At the rev-vdW-DF2 level, monoclinic S3 Se5 Sn3 W1 [Pm] shows a mean distance from the W site to its 6 nearest neighbours of 2.489 Å.